Computed values

Cu₆K₄O₅ in P-62c / r²SCAN+U / total magnetic moment 0.00 μB/formula unit